We ran r²SCAN+rVV10 on trigonal BaFeON (P3₁, no. 144) and found that its volume of the conventional unit cell (12 atoms) is 198.4 Å³ and its volume per atom is 16.53 Å³. When tetragonal Bi₃O₂S₃ (I4/mmm, no. 139) is calculated with DFT (r2SCAN), the unit-cell volume is 668.2 Å³ and the number of atoms in the cell is 32. When rhombohedral Li₃CuCl₄ (R3m, no. 160) is calculated with PET-OMat-S (machine-learned potential), the cell volume V (hexagonal axes) is 491.5 Å³ and the number of formula units Z is 3. We ran PET-OMAD-S (machine-learned potential) on tetragonal Sn₃Ge₃Se₅Te (P4mm, no. 99) and found that its unit cell volume (12 atoms) is 299.4 Å³. When triclinic SrAs₂Se₂S₂ (P1, no. 1) is calculated with TM, the volume of the conventional unit cell (7 atoms) is 187.4 Å³. When rhombohedral Ca₄CeNp₃N₈ (R-3m, no. 166) is calculated with DFT (r2SCAN), the cell volume V (hexagonal axes) is 735.4 Å³, the number of formula units Z is 3 and the volume per atom is 15.32 Å³. We ran DFT (PBE) on trigonal MgCd₃Zn₂S₆ (P3m1, no. 156) and found that its cell volume (12 atoms) is 282.6 Å³. We ran HSEsol on epsilon-Cu₃Sn (Cmcm, no. 63) and found that its volume of the unit cell is 1106 Å³, its number of atoms in the cell is 80 and its volume per atom is 13.82 Å³. We ran DFT (r2SCAN) on hexagonal Zr₅CuPb₃ (P6₃/mcm, no. 193) and found that its cell volume is 393.5 Å³ and its number of atoms in the cell is 18. When trigonal HfTaN (P3m1, no. 156) is calculated with DFT (PBEsol), the unit cell volume is 42.18 Å³ and the number of formula units Z is 1. When monoclinic MgAl₂I₈ (C2/m, no. 12) is calculated with r²SCAN+rVV10, the unit cell volume is 867.5 Å³, the number of atoms in the cell is 22 and the volume per atom is 39.43 Å³. When rhombohedral KAuF₆ (R-3m, no. 166) is calculated with DFT (PBEsol), the unit cell volume (hexagonal axes) is 376.7 Å³ and the number of formula units Z is 3.